Crystal, Symmetry, Theory, Remark, Result, observed
rubidium scandium telluride (RbScTe₂), "R-3m, No. 166", r²SCAN, -, density 4.652 g/cm³; mean distance to the nearest neighbour 3.137 Å; lattice constant a 4.338 Å; lattice constant c 25.34 Å; mean distance from the Rb site to its 6 nearest neighbours 3.623 Å, -
SrZn₂AsP, "P2₁/c, No. 14", r²SCAN, -, density 5.03 g/cm³; energy above competing phases 3 meV/atom; cohesive energy 3.02 eV/atom, -
intermetallic YRhGa, "Pnma, No. 62", r²SCAN, -, density 7.69 g/cm³; energy above competing phases -44 meV/atom; cohesive energy 5.08 eV/atom; states at Fermi level 0.57 per eV per atom, -
amorphous Ge33Sb13S42.1Se11.9, -, a learned potential, -, density 3.875 g/cm³; number density 37.223 atoms/nm³; mean coordination 2.802, -
amorphous aluminum silicon oxide (Si/(Al+Si) = 0.39), -, a learned potential, -, density 2.610 g/cm³; number density 77.680 atoms/nm³; mean coordination of the cations 4.231, -
δ-TiH2, Fm-3m, r²SCAN, -, density 3.88 g/cm³; energy above competing phases -60 meV/atom; cohesive energy 3.66 eV/atom; states at Fermi level 0.50 per eV per atom, density = 3.75 g/cm³ (fcc); TiH2 (phase not stated): cohesive energy = 3.59 eV per atom
magnesium cadmium zinc selenide (MgCdZn₂Se₄), "I-4, No. 82", r²SCAN, -, density 4.84 g/cm³; energy above competing phases 10 meV/atom; cohesive energy 2.95 eV/atom, -
LuScNb2Si2, P21/m, r²SCAN, -, density 6.701 g/cm³; mean distance to the nearest neighbour 2.750 Å, -
Rb2CePuSe4, P2/m, r2SCAN+rVV10, -, density 5.59 g/cm³, -
"amorphous hafnium silicon aluminum oxide (Si/(Hf+Si+Al) = 0.25, Al/(Hf+Si+Al) = 0.09)", -, r2SCAN+rVV10, a learned potential made the glass, density 7.194 g/cm³; Young's modulus 119.369 GPa; mean coordination of the cations 5.517; mean bond length 1.993 Å; formation energy -3.462 eV/atom, -
intermetallic Ti₆Ir₇Ga₁₆, "Fm-3m, No. 225", r²SCAN, -, density 10.24 g/cm³; energy above competing phases 74 meV/atom; cohesive energy 4.81 eV/atom; states at Fermi level 0.41 per eV per atom, -
strontium chromium oxide (SrCr₂O₄), "Pnma, No. 62", r2SCAN+U, -, density 5.53 g/cm³; energy above competing phases 41 meV/atom, -
amorphous Ta67Bi17Si16 oxide, -, r2SCAN+rVV10, a learned potential made the glass, density 7.01 g/cm³, -
"a-Ge–As–Te–Se (22 at.% Ge, 32 at.% As, 7.8 at.% Te and 38.2 at.% Se)", -, a learned potential, -, density 4.463 g/cm³; number density 33.561 atoms/nm³; mean coordination 2.783, -
cobalt vanadium oxide (Co₂VO₅), "C2/c, No. 15", r2SCAN+U, -, density 4.35 g/cm³; energy above competing phases 66 meV/atom, -
HfTa₃Ge₄Sb₃Te, "P4mm, No. 99", r²SCAN, -, density 10.61 g/cm³; energy above competing phases 51 meV/atom; cohesive energy 4.95 eV/atom; states at Fermi level 0.30 per eV per atom, -